Q: What does rVV10 give for Ge₂TiF₈ (C2/m, No. 12)?
A: The cell volume (22 atoms) is 321.7 Å³.

Task: estimate the r2SCAN meta-GGA result for half-Heusler LuNiBi.
Answer: cell volume (Z = 4) 258.0 Å³

Task: estimate the PBE+D3(BJ) result for ReSSe (P6₃mc, No. 186).
Answer: cell volume (Z = 2) 107.2 Å³

Task: estimate the vdW-DF3-opt2 result for HfTiMoCu (P4mm, No. 99).
Answer: cell volume (Z = 1) 64.22 Å³

Task: estimate the r2SCAN meta-GGA result for Ba₂FeSnO₆ (I4/mmm, No. 139).
Answer: cell volume 267.4 Å³, number of atoms in the cell 20 and volume per atom 13.37 Å³

Task: estimate the r2SCAN meta-GGA result for Ca5VP4 (C2/m).
Answer: cell volume (80 atoms) 1982 Å³

Q: What does r2SCAN meta-GGA give for Na₂Si₂O₅ (I-4c2, No. 120)?
A: The cell volume is 1139 Å³ and the number of atoms in the cell is 72.

Task: estimate the r2SCAN+rVV10 result for MoPt₃P₅ (Pnma, No. 62).
Answer: cell volume 576.0 Å³, number of atoms in the cell 36 and volume per atom 16.00 Å³

Q: What does DFT (PBE) give for ZrSiO₄ (P-42₁m, No. 113)?
A: The cell volume (Z = 2) is 125.3 Å³ and the volume per atom is 10.44 Å³.

Task: estimate the r2SCAN meta-GGA result for NaPmO₂ (R-3m, No. 166).
Answer: cell volume (hexagonal axes) 180.4 Å³ and number of atoms in the cell 12

Q: What does GFN1-xTB (tight binding) give for In₂GaAl₃P₆ (P3m1, No. 156)?
A: The cell volume (Z = 1) is 277.4 Å³.

Q: What does r2SCAN meta-GGA give for BaGa₂O₄ (Cmc2₁, No. 36)?
A: The cell volume is 855.1 Å³, the number of atoms in the cell is 56 and the volume per atom is 15.27 Å³.

Task: estimate the r2SCAN+rVV10 result for ThCr2Si2-type SrCo₂P₂.
Answer: cell volume (Z = 2) 162.5 Å³ and volume per atom 16.25 Å³

Task: estimate the DFT (PBEsol) result for Nb₂MoCN₂ (Amm2, No. 38).
Answer: cell volume 126.0 Å³ and number of atoms in the cell 12

Task: estimate the r2SCAN+rVV10 result for Li2NiC (P6/mmm).
Answer: cell volume 46.80 Å³ and number of atoms in the cell 4

Task: estimate the r2SCAN meta-GGA result for Bi₃RuSc₂O₉ (P-3m1, No. 164).
Answer: cell volume 197.6 Å³ and number of atoms in the cell 15

Q: What does DFT (PBEsol) give for Hf3Sc3Rh4In6 (Amm2)?
A: The cell volume (32 atoms) is 613.8 Å³.

Task: estimate the MACE-MPA-0 (machine-learned potential) result for In₅GaPAs₅ (Cm, No. 8).
Answer: cell volume 676.8 Å³ and number of atoms in the cell 24

Task: estimate the r2SCAN meta-GGA result for YCuPb (P63/mmc).
Answer: cell volume 135.7 Å³ and number of atoms in the cell 6

Task: estimate the DFT (PBEsol) result for Al₂CoRh₃Ni₂ (Fmmm, No. 69).
Answer: cell volume 391.7 Å³ and number of atoms in the cell 32

Task: estimate the rigid-ion Morse (force field) result for Mg₄SnSiO₈ (P3m1, No. 156).
Answer: cell volume 163.2 Å³, number of formula units Z 1 and volume per atom 11.66 Å³

Q: What does PBE+U give for MgCoPtO₄ (Imma, No. 74)?
A: The cell volume (28 atoms) is 317.8 Å³ and the volume per atom is 11.35 Å³.

Q: What does r2SCAN meta-GGA give for ZrPt (P63/mmc)?
A: The cell volume is 82.04 Å³, the number of atoms in the cell is 4 and the volume per atom is 20.51 Å³.

Task: estimate the r2SCAN meta-GGA result for Pr₂Cu₂Ag (Cmmm, No. 65).
Answer: cell volume (Z = 2) 225.1 Å³